Q: What does r2SCAN give for BiO6SbTi (P-31c)?
A: The cell volume V (18 atoms) is 235.1 Å³.

Q: What does PBEsol give for CdIn2Pt2Sc (P-4m2)?
A: The cell volume V (6 atoms) is 128.4 Å³ and the volume per atom is 21.40 Å³.

Q: What does r2SCAN give for NbRh3Zn2 (Cmmm)?
A: The cell volume is 341.0 Å³ and the number of formula units Z is 4.

Task: estimate the r2SCAN0 result for CsTi3Bi5 (P6/mmm).
Answer: volume of the unit cell 280.3 Å³ and number of atoms in the cell 9

Task: estimate the r2SCAN+rVV10 result for CaGePRh2 (I4mm).
Answer: unit cell volume 166.7 Å³ and number of formula units Z 2

Task: estimate the PBEsol result for CeCu2LaSi2 (P-3m1).
Answer: unit cell volume (Z = 1) 118.9 Å³ and volume per atom 19.82 Å³

Q: What does r2SCAN+rVV10 give for GaSnTaO6 (P6322)?
A: The volume of the conventional unit cell (Z = 2) is 197.8 Å³.

Q: What does HSE03 give for NiSiTa (C2/m)?
A: The volume of the conventional unit cell is 159.6 Å³ and the number of atoms in the cell is 12.

Task: estimate the r2SCAN result for CrF6MgRb (P312).
Answer: cell volume V 144.2 Å³ and number of formula units Z 1

Q: What does SevenNet-0 (machine-learned potential) give for Na4O4Si (P-1)?
A: The unit-cell volume (Z = 2) is 238.4 Å³.

Task: estimate the PET-MAD-S 1.6 (machine-learned potential) result for HfMgB4 (Immm).
Answer: conventional cell volume 116.9 Å³ and number of formula units Z 2

Task: estimate the r2SCAN result for Ba2Sn3Zn5 (Ibam).
Answer: unit-cell volume (40 atoms) 980.8 Å³

Q: What does PBEsol give for KGaSi (P63/mmc)?
A: The cell volume V (6 atoms) is 159.4 Å³.

Task: estimate the PBEsol result for AlGa2InSb4 (Amm2).
Answer: volume of the unit cell (16 atoms) 482.6 Å³ and volume per atom 30.16 Å³

Q: What does HSE06 give for LuRu2V (Fm-3m)?
A: The unit cell volume is 249.6 Å³ and the number of atoms in the cell is 16.

Task: estimate the r2SCAN+rVV10 result for Ba2KNPo (Cmcm).
Answer: conventional cell volume (Z = 4) 669.0 Å³ and volume per atom 33.45 Å³

Q: What does r2SCAN give for HfZrO4 (P-4m2)?
A: The cell volume V (6 atoms) is 66.65 Å³.

Task: estimate the r2SCAN+D3(BJ)-ATM result for AlCuGaO4 (Imma) (remark: doubtful: the cells may differ in a second way, such as a distortion that only some of them made, so their differences needn't come from the stated change).
Answer: volume of the conventional unit cell 272.0 Å³ and number of atoms in the cell 28

Task: estimate the PBEsol result for B2CuPtRh4Sc2 (I4/mmm).
Answer: unit cell volume 270.5 Å³, number of atoms in the cell 20 and volume per atom 13.53 Å³

Task: estimate the r2SCAN result for BrCN3Y2 (Cmmm).
Answer: unit cell volume (28 atoms) 451.4 Å³

Q: What does r2SCAN give for NaScSnO4 (Pmc21)?
A: The unit cell volume is 333.5 Å³, the number of formula units Z is 4 and the volume per atom is 11.91 Å³.

Q: What does revPBE+D3 give for chalcopyrite CuInS2 (I-42d)?
A: The unit-cell volume is 331.8 Å³, the number of formula units Z is 4 and the volume per atom is 20.74 Å³.

Task: estimate the r2SCAN result for Hf3InN5 (C2/m).
Answer: unit cell volume (36 atoms) 482.8 Å³

Q: What does r2SCAN give for CuF2Hf (P2/c)?
A: The conventional cell volume is 933.8 Å³ and the number of atoms in the cell is 72.